Calculated properties

Within r2SCAN, La2Ag2Si3 (Cmcm) is found to have a states at the Fermi level of 0.22 per eV per atom.
Sc3Ru (Pnma, #62) was studied in r2SCAN, where its states at the Fermi level equals 0.68 per eV per atom.
Mg2CuAg5 (Pbam, #55) was studied in r2SCAN, where its states at the Fermi level equals 0.30 per eV per atom.
Y3Co2Au (P4/mmm, #123) was studied in r2SCAN, where its states at the Fermi level equals 0.46 per eV per atom.
Within r2SCAN, DyPd2In (Fm-3m) is found to have a states at the Fermi level of 0.48 per eV per atom.
NiCu (P-6m2, #187) was studied in r2SCAN, where its states at the Fermi level equals 0.58 per eV per atom.
MgHfCo4 (F-43m) was studied in r2SCAN, where its states at the Fermi level equals 1.20 per eV per atom.
Zr4Cu3Au (Pmm2, #25) was studied in r2SCAN, where its states at the Fermi level equals 0.91 per eV per atom.
Within r2SCAN, hexagonal Sc3In (P63/mmc, #194) is found to have a states at the Fermi level of 0.77 per eV per atom.
ordered NiSb1.5As0.5 (Pm, #6) was studied in r2SCAN, where its states at the Fermi level equals 0.40 per eV per atom.
U2Co3Ge (P63/mmc, #194) was studied in r2SCAN, where its states at the Fermi level equals 0.99 per eV per atom.
CsZn2MnI8 (R-3, #148) was studied in r²SCAN+U+rVV10, where its states at the Fermi level equals 0.82 per eV per atom.
Within r2SCAN, TiCuAuIn (F-43m, #216) is found to have a states at the Fermi level of 0.42 per eV per atom.
Nb3Mo7 (C2/m, #12) was studied in r2SCAN, where its states at the Fermi level equals 0.47 per eV per atom.
Within r2SCAN, La2Au4Zn3Ge (P-4m2, #115) is found to have a states at the Fermi level of 0.56 per eV per atom.
RbCuPuTe2Se (P21/m, #11) was studied in r²SCAN+rVV10, where its states at the Fermi level equals 0.40 per eV per atom.